1. CsC₂N₇O₆ (P1̄, triclinic): r2SCAN incompressibility 9 GPa